Simulation summary

Compound	Symmetry	Case	Functional	Work function φ [eV]
VCrGeC	P-3m1	(01-12) surface, no spin	PBEsol	4.0
C1 Ta2 Zr1 (110)	Cmmm, #65	terminated by Ta over C	r2SCAN	3.8
C4 Th3 Zr1 (01-18)	R-3m, #166	-	r2SCAN	3.0
ScZr5N6	C2/m	(131) surface, ending in ScZr5N6 over ScZr5N6	r2SCAN	2.0
Ba1 Ir1 Zr1 (100)	P4/nmm, #129	11.7 Å thick film	vdW-DF3-opt1	3.0
Nb3 Si1 (101)	I-4, #82	terminated by Nb over Nb and Si	r2SCAN	3.8
Y6In2N	Fm-3m	(110) surface	r2SCAN	3.2
VAu	P21/m	(100) surface, 10.9 Å film	HSE06	4.1